DFT results

Crystal & Symmetry & System & observed & Method & Remark & Result \\
\hline
monoclinic AlGa$_3$V$_4$ & Pm & - & - & r²SCAN & - & formation enthalpy -0.27 eV per atom \\
Ba2Mg3In2 & C2/m & - & - & r²SCAN & - & elastic stiffness constant C$_{11}$ 47.5 GPa; elastic stiffness constant C$_{12}$ 22.4 GPa; elastic stiffness constant C$_{13}$ 11.4 GPa; elastic stiffness constant C$_{22}$ 56.9 GPa; elastic stiffness constant C$_{23}$ 18.5 GPa; elastic stiffness constant C$_{33}$ 46.7 GPa \\
rhombohedral Ir$_3$Te$_2$Se$_6$ & R$\bar{3}$ & - & - & r²SCAN & - & real relative permittivity (n² − k²) at 633 nm 15; imaginary dielectric function ε$_2$(633 nm) 12 \\
ZnSeTe (Te fraction 0.8125)/InGaSb (In fraction 0.1875) interface on a (110) GaSb substrate & - & - & - & HSE06+SOC & - & E$_v$(ZnSe$_{0.1875}$Te$_{0.8125}$) - E$_v$(In$_{0.1875}$Ga$_{0.8125}$Sb) -0.918 eV; computed band gap E$_g$ of ZnSe$_{0.1875}$Te$_{0.8125}$ 1.675 eV; computed band gap E$_g$ of In$_{0.1875}$Ga$_{0.8125}$Sb 0.452 eV \\
orthorhombic RhTiZr & Imma & - & - & r²SCAN & - & elastic stiffness constant C$_{11}$ 232 GPa; elastic stiffness constant C$_{12}$ 72.7 GPa; elastic stiffness constant C$_{13}$ 140 GPa; elastic stiffness constant C$_{22}$ 332 GPa; elastic stiffness constant C$_{23}$ 110 GPa; elastic stiffness constant C$_{33}$ 261 GPa \\
PtRh5Se8 & F-43m & - & - & r²SCAN & - & intraband plasma frequency 2.36 eV; rms Fermi velocity ⟨v_F²⟩^(1/2) 2.43 ×10⁵ m/s; electrical resistivity times electron MFP 25.1 ×10⁻¹⁶ Ω m² \\
Ca2IrO4 & I4/mmm & - & - & SevenNet-l3i5 (machine-learned potential) & - & Voigt–Reuss–Hill shear modulus 52.57 GPa; Hill Young's modulus E$_H$ 141.5 GPa; single-crystal elastic constant C11 264.6 GPa; single-crystal elastic constant C12 93.68 GPa; single-crystal elastic constant C13 97.46 GPa; single-crystal elastic constant C33 273.1 GPa \\
orthorhombic InLaS$_3$ & Pnma & Vac$_{\mathrm{In}}$ defect, growth conditions giving the lowest defect formation energy & - & r2SCAN with HSE06 band edges & further charges may be stable & formation energy E$_f$ of the defect with charge +1 for a Fermi level at the top of the valence band 0.40 eV; formation energy E$_f$ of the defect with charge 0 for a Fermi level at the top of the valence band 1.56 eV; formation energy E$_f$ of the defect with charge -1 for a Fermi level at the top of the valence band 2.11 eV; formation energy E$_f$ of the defect with charge -3 for a Fermi level at the top of the valence band 4.57 eV \\
ScSe & P-6m2 & - & - & HSE06 & - & computed bandgap 0.00 eV \\
tetragonal Cu$_6$YGe$_2$ & P4/mmm & - & - & r²SCAN & - & Im ε$_{inter}$ at ħω = 0.5 eV 85; Im ε$_{inter}$ at ħω = 0.75 eV 42; Im ε$_{inter}$ at ħω = 1 eV 27; Im ε$_{inter}$ at ħω = 1.25 eV 20; Im ε$_{inter}$ at ħω = 1.5 eV 18; Im ε$_{inter}$ at ħω = 2 eV 14 \\
orthorhombic ZnMgSe$_2$ & Pna2$_1$ & Se$_{\mathrm{Zn}}$ defect & - & r2SCAN+rVV10 with HSE06 band edges & - & number of unpaired electrons per defect of charge +2 0.00; number of unpaired electrons per defect of charge +1 1; number of unpaired electrons per defect of charge 0 0.00; number of unpaired electrons per defect of charge -2 0.00 \\
Dy3Ni13B2 & P6/mmm & B 1s core level, reference: ZrB2, in space group 191 & - & r²SCAN & - & binding energy with respect to E$_F$ 187.42 eV; core-level binding energy shift -0.48 eV; core-level shift in the initial-state approximation -0.05 eV; final-state contribution to the CLS -0.43 eV \\
orthorhombic Ir$_2$ScSi$_4$ & Pnma & - & - & r²SCAN & - & d$_{NN}$(Ir–Si) 2.42 Å; d$_{NN}$(Sc–Si) 2.75 Å \\
chalcopyrite copper aluminium disulphide & - & Al$_{\mathrm{i}}$ defect, growth conditions giving the lowest defect formation energy & - & r2SCAN with HSE06 band edges & - & formation energy (E$_F$ = E$_g$/2) 4.55 eV \\
trigonal WTaHf$_2$S$_8$ & P3m1 & - & - & rVV10 & - & compression modulus 44 GPa \\
tetragonal HgLiCsTe$_2$ & I$\bar{4}$m2 & Ba$_{\mathrm{Cs}}$ defect, growth conditions giving the lowest defect formation energy & - & r2SCAN+rVV10 with HSE06 band edges & - & formation energy E$_f$ of the defect with charge +1 for a Fermi level at the top of the valence band -0.22 eV; formation energy E$_f$ of the defect with charge 0 for a Fermi level at the top of the valence band 1.27 eV; formation energy E$_f$ of the defect with charge -1 for a Fermi level at the top of the valence band 2.87 eV \\
trigonal PdF$_2$ (palladium difluoride) & P3$_1$21 & - & - & r²SCAN & - & CBM effective mass 3.20 m_0 \\
tetragonal Al$_3$CuNi$_4$ & P4/mmm & - & - & r²SCAN & - & Fermi-level density of states 0.46 per eV per atom \\
cubic RhVNb$_6$ & Pm$\bar{3}$ & - & - & r²SCAN & - & cell volume per atom 17.2 Å³/atom \\
anti-PbCl2-type dirubidium sulfide & - & - & - & r2SCAN+rVV10 & - & principal EFG component V$_{zz}$ at the S site 0.78 ×10²¹ V/m²; S-site field-gradient asymmetry parameter 0.78; magnitude of the S quadrupole coupling constant 1.31 MHz; highest zero-field quadrupole resonance frequency of the S nuclei 0.720 MHz \\
monoclinic AlIn$_3$N$_4$ & Cm & O$_{\mathrm{N}}$ defect, 2a position, fractional coordinates 0.43, 0, 0.1, equilibrated with the crystal's decomposition phases & - & r2SCAN with HSE06 band edges & further charges may be stable & formation energy E$_f$ of the defect with charge +1 for a Fermi level at the top of the valence band -1.24 eV \\
fcc argon & - & - & bulk modulus 2.7 GPa (fcc) & HSE06+D3 & - & compression modulus 1 GPa \\
triclinic C$_{20}$H$_{11}$F$_2$NO$_2$ & P$\bar{1}$ & - & - & r2SCAN+rVV10 & - & formation energy relative to the convex hull 292 meV per atom; cohesive energy 5.50 eV per atom; calculated density 1.58 g cm⁻³ \\
trigonal TlNO$_2$ (thallous nitrite) & P3$_1$21 & - & TlNO2 (cubic, Pm-3m): formation enthalpy -142 kJ/mol (298 K) & r²SCAN & - & formation enthalpy -0.43 eV per atom \\